* trigonal SnSeTe (space group P3m1): PBE+D3(BJ) volume of the conventional unit cell (3 atoms) 81.38 Å³
* rhombohedral Ru2RhNi2Al5 (space group R-3m): SevenNet-l3i5 (machine-learned potential) volume of the unit cell (hexagonal axes) 391.1 Å³, number of atoms in the cell 30, volume per atom 13.04 Å³
* orthorhombic LaLi4In (space group Cmmm): PBEsol conventional cell volume 261.5 Å³, number of formula units Z 2
* tetragonal MgCo3Al8O16 (space group P-4m2): PBE+U conventional cell volume 273.3 Å³, number of atoms in the cell 28, volume per atom 9.760 Å³
* orthorhombic Mg2Cd3Hg3Se8 (space group P222): r2SCAN cell volume 455.5 Å³, number of formula units Z 1
* In3Al2PSb4 (space group R3m): r2SCAN+SOC cell volume V (hexagonal axes, 30 atoms) 925.0 Å³
* PbSi4C5 (space group I-4m2): PBEsol unit cell volume 232.6 Å³, number of formula units Z 2
* tetragonal Na2BaIrO4 (space group I-4m2): SevenNet-0 (machine-learned potential) cell volume 264.9 Å³, number of formula units Z 2
* HfCu6Ga (space group P4/mmm): PBEsol unit cell volume 104.7 Å³, number of formula units Z 1, volume per atom 13.08 Å³
* monoclinic RbTlIn2Br4 (space group P2/m): r2SCAN+rVV10 unit-cell volume 293.3 Å³, number of atoms in the cell 8
* rhombohedral KNa2BiF6 (space group R3): r2SCAN+rVV10 unit cell volume (hexagonal axes, Z = 3) 467.7 Å³
* tetragonal TaVNi2Al2 (space group P-4m2): HSEsol+SOC conventional cell volume (6 atoms) 87.27 Å³
* CuAl4GaO8 (space group R3m): HSEsol conventional cell volume (hexagonal axes) 387.8 Å³, number of atoms in the cell 42, volume per atom 9.233 Å³
* Zr2AlSi3 (space group Amm2): r2SCAN volume of the unit cell 205.1 Å³, number of formula units Z 2
* AlCrF6 (space group R-3): r2SCAN+U unit cell volume (hexagonal axes, Z = 3) 268.8 Å³
* monoclinic Mn8Os2SiGe (space group C2/m): SevenNet-0 (machine-learned potential) unit cell volume 284.8 Å³, number of formula units Z 2, volume per atom 11.87 Å³
* La2Ga2AlAs5 (space group I-4m2): PBEsol unit cell volume (Z = 2) 565.0 Å³
* monoclinic Ti3Cu7 (space group C2/m): EAM (force field) cell volume V (20 atoms) 278.5 Å³, volume per atom 13.92 Å³
* tetragonal Zn2SSe (space group P-4m2): Stillinger-Weber (force field) unit-cell volume 85.90 Å³, number of formula units Z 1, volume per atom 21.48 Å³
* PtCuAl4 (space group I422): PBEsol unit cell volume 182.8 Å³, number of atoms in the cell 12
* Ti2Mo2CN3 (space group P3m1): PBE volume of the unit cell 80.73 Å³, number of formula units Z 1
* monoclinic Na2CoPdO4 (space group P2/m): r2SCAN+U unit cell volume (Z = 1) 83.68 Å³
* AlB2-type scandium diboride: r2SCAN conventional cell volume 30.15 Å³, number of atoms in the cell 3
* tetragonal BaMgRh2N2 (space group P4/mmm): SG4 volume of the unit cell 105.3 Å³, number of formula units Z 1
* orthorhombic Au3Ga (space group Cmcm): r2SCAN unit cell volume 283.8 Å³, number of formula units Z 4
* tetragonal gallium monoselenide (space group I-4): vdW-DF-cx conventional cell volume (Z = 8) 362.2 Å³
* FeSi-type ruthenium monosilicide (space group P213): PBE unit-cell volume (Z = 4) 106.2 Å³, volume per atom 13.27 Å³
* hexagonal BaHgSn (space group P63/mmc): SevenNet-0 (machine-learned potential) volume of the unit cell (6 atoms) 209.1 Å³
* Co8Ni (space group I4/mmm): r2SCAN+rVV10 conventional cell volume 192.2 Å³, number of atoms in the cell 18
* FrKScAgCl6 (space group F-43m): TM volume of the unit cell 1105 Å³, number of atoms in the cell 40
* Au2Pb (space group I41/amd): SevenNet-l3i5 (machine-learned potential) (remark: doubtful) volume of the unit cell (Z = 4) 269.3 Å³, volume per atom 22.44 Å³
* MgCdZn2Te4 (space group Cm): r2SCAN unit cell volume 503.5 Å³, number of formula units Z 2, volume per atom 31.47 Å³